| Compound | Space group | Functional | Unit cell volume [Å³] | Number of atoms in the cell |
|---|---|---|---|---|
| tetragonal Nd-Y-In-Al compound NdYIn2Al4 | P4/mmm | r2SCAN meta-GGA | 171.2 | 8 |